DFT results

[r²SCAN+rVV10] RbLiP (rubidium lithium phosphide) (I4/mmm, tetragonal): net magnetic moment = 0.00 μB per formula unit
[r²SCAN] LuScCr4Si4 (lutetium scandium chromium silicide) (P4/mmm, tetragonal): total magnetic moment per formula unit = 0.00 μB
[GGA-PBE] Ti3Cr9Si4 (Pm): magnetic moment per formula unit = 0.00 μB
[r²SCAN] Fe-Co-Pt compound Fe2CoPt (P-6m2, hexagonal) (remark: another spin order may be lower): total spin moment = 7.97 μB/formula unit
[LDA] CsRbFe4As4 (cesium rubidium iron arsenide) (Cmmm, orthorhombic) (remark: another spin order may be lower): net moment = 3.31 μB/formula unit
[r²SCAN] Mn-Pt-In compound MnPt12In3 (P4/mmm, tetragonal) (remark: the magnetic order is undecided): total spin moment = 4.54 μB/formula unit
[GGA-PBEsol] Ti2TaVMn (Fmm2): net moment = 0.10 μB/formula unit
[GGA-PBEsol] In2PbMnCl6 (R-3) (remark: another spin order may be lower): net magnetic moment = 5.0 μB per formula unit
[r²SCANh] Ba2InSbSe5 (Cmc21, orthorhombic): magnetic moment = 0.00 μB/formula unit
[r²SCAN] Mn-Fe-Co compound MnFe5Co6 (Immm, orthorhombic): net moment per formula unit = 28.72 μB
[GGA-PBE] KBO2 (potassium metaborate) (I-42d, tetragonal): magnetic moment = 0.00 μB/formula unit
[MS-PBEl] Fe-Co-Al-Ga compound Fe2Co4AlGa (P4/nmm, tetragonal) (remark: another spin order may be lower): magnetic moment per formula unit = 10.00 μB
[GGA-PBEsol] CuWN2 (copper tungsten nitride) (P63/mmc, hexagonal) (remark: doubtful; another spin order may be lower): magnetic moment = 0.60 μB/formula unit
[r²SCAN] CsCl-type LiTl: magnetic moment = 0.00 μB/formula unit
[r²SCAN] LiNi5Si2 (lithium nickel silicide) (R-3m, rhombohedral): total magnetic moment per formula unit = 0.00 μB
[r²SCAN] Ta3NbC4 (tantalum niobium carbide) (R-3m, rhombohedral): magnetic moment = 0.00 μB per formula unit
[r²SCAN+U] Mn2ScOsO6 (manganese scandium osmium oxide) (R3, rhombohedral): total magnetic moment per formula unit = 7.0 μB
[LDA] Sc-Mn-Ni compound Sc2MnNi2 (Immm, orthorhombic) (remark: not the ground state): total magnetic moment per formula unit = 3.31 μB
[LDA] Ni2MnSi (Fm-3m): total spin moment = 3.50 μB per formula unit
[r²SCAN] Ir4Ge3 (iridium germanide) (I-43d, cubic): total magnetic moment per formula unit = 0.00 μB
[r²SCAN+U] NdMnO4 (I41/amd) (remark: 4f moments left out): net moment per formula unit = 0.00 μB
[r²SCAN] SrPtAs (strontium platinum arsenide) (P-6m2, hexagonal): total magnetic moment = 0.00 μB/formula unit
[r²SCAN] BeCdSi2P4 (I-4): net moment = 0.00 μB/formula unit
[r²SCAN] GdBO3 (gadolinium orthoborate) (Pnma, orthorhombic) (remark: the magnetic order is undecided): magnetic moment = 0.00 μB/formula unit